Within r2SCAN, Ge3Si (Pmma) (+3% biaxial strain in the (010) plane) is found to have a maximum distance from Si to its first-shell neighbors of 2.467 Å and an ε_⊥ (normal to the (010) plane) of -1.153 %. Cu2ZnSiS2Se2 (Fmm2) (external pressure of 6 GPa) was studied in HSE06, where its maximum distance from Si to its first-shell neighbors equals 2.247 Å and its volumetric change equals -6.752 %. Within HSE06, Sr2SiF8 (C2/m) (+1% uniaxial strain along [001]) is found to have a maximum distance from Si to its first-shell neighbors of 1.720 Å and a mean ε_trans of -0.236 %.